{"compound": "KIrO3", "space_group": "Pn-3, No. 201", "experimental value": "density 6.5 g/cm³ (KSbO3 type)", "method": "r2SCAN meta-GGA", "energy above hull [meV/atom]": 0.0, "cohesive energy [eV/atom]": 4.53, "states at Fermi level [per eV per atom]": 0.29, "unenhanced Sommerfeld coefficient [mJ/(mol K²)]": 3.45, "density [g/cm³]": 6.58, "formation energy with spin-orbit coupling [eV/atom]": -1.250}
{"compound": "MnPd3Zn12", "space_group": "P4/mmm", "method": "r2SCAN meta-GGA", "energy above hull [meV/atom]": 20, "cohesive energy [eV/atom]": 2.36, "states at Fermi level [per eV per atom]": 0.31, "unenhanced Sommerfeld coefficient [mJ/(mol K²)]": 11.5, "density [g/cm³]": 8.67}